Within EAM (force field), Pt3Au2Cu (P-3m1) is found to have a unit cell volume (Z = 1) of 90.05 Å³.

N3TaZn2 (Cmc21, #36) was studied in r2SCAN, where its unit cell volume (24 atoms) equals 301.9 Å³.

Within PBE, RuCoSi4 (P4/mmm) is found to have a unit cell volume of 83.54 Å³, a number of formula units Z of 1 and a volume per atom of 13.92 Å³.

N2OTiZr (Fmm2, #42) was studied in r2SCAN, where its unit cell volume equals 318.3 Å³, its number of formula units Z equals 4 and its volume per atom equals 15.91 Å³.

Within r2SCAN+rVV10, Cs2Sn2BrCl5 (Pc) is found to have a unit cell volume of 680.6 Å³ and a number of formula units Z of 2.

Within rVV10, GeSe6Sn2 (C2/m, #12) is found to have a unit cell volume (18 atoms) of 464.9 Å³.

Ga2NY4 (I4/mmm, #139) was studied in PET-OMat-S (machine-learned potential), where its unit cell volume (Z = 2) equals 327.9 Å³.

F2OTi (C2221, #20) was studied in r2SCAN+rVV10, where its unit cell volume (Z = 8) equals 386.9 Å³.

In31GaSe32S16 (Cm) was studied in HSEsol, where its unit cell volume equals 5242 Å³ and its number of formula units Z equals 2.

Within PBEsol, ordered Mg0.75Hg0.25O (R-3m, #166) is found to have a unit cell volume (hexagonal axes) of 253.3 Å³, a number of atoms in the cell of 24 and a volume per atom of 10.55 Å³.

Within optB88-vdW, AlLa3 (Pm-3m, #221) is found to have a unit cell volume (4 atoms) of 127.9 Å³ and a volume per atom of 31.98 Å³.

Within MACE-MPA-0 (machine-learned potential), ordered Ge0.25Si0.75 (P3m1, #156) is found to have a unit cell volume of 84.78 Å³ and a number of atoms in the cell of 4.

Al2As4Ga5Sb3 (R3m, #160) was studied in PBEsol, where its unit cell volume (hexagonal axes) equals 1061 Å³ and its number of formula units Z equals 3.

Within PET-OMat-S (machine-learned potential), GaAlN2 (Pm) is found to have a unit cell volume of 108.9 Å³ and a number of formula units Z of 3.

Within PBEsol, CrRuPd6 (P4/mmm) is found to have a unit cell volume (8 atoms) of 114.4 Å³ and a volume per atom of 14.31 Å³.

Within EAM (force field), AlW (P4/mmm, #123) (remark: doubtful: it relaxed to a cell whose proportions differ from the given one's by over 8%) is found to have a unit cell volume (Z = 1) of 34.78 Å³ and a volume per atom of 17.39 Å³.

Al3AsInN3 (R3m, #160) was studied in r2SCAN, where its unit cell volume (hexagonal axes, Z = 3) equals 343.0 Å³.

AsGaInSb (Pmmn, #59) was studied in PBEsol, where its unit cell volume equals 179.5 Å³ and its number of formula units Z equals 2.

Within PBEsol, Hg4S2SeTe (C2/m, #12) is found to have a unit cell volume of 361.8 Å³ and a number of formula units Z of 2.

C6H28N6S6Si2 (P-1, #2) was studied in PBEsol, where its unit cell volume equals 978.0 Å³ and its number of atoms in the cell equals 96.

Within SevenNet-0 (machine-learned potential), monoclinic HfO2 (P21/c) is found to have a unit cell volume (Z = 4) of 139.6 Å³.

Within HSE06+D3, C2N4O4S3 (C2/c, #15) is found to have a unit cell volume of 818.0 Å³ and a number of atoms in the cell of 52.

Within PET-OMat-S (machine-learned potential), As2Ni2Ta (P-3m1, #164) is found to have a unit cell volume (5 atoms) of 77.42 Å³.

ordered Si0.5Ge0.25Sn0.25 (P-4m2, #115) was studied in LAK, where its unit cell volume (4 atoms) equals 100.8 Å³.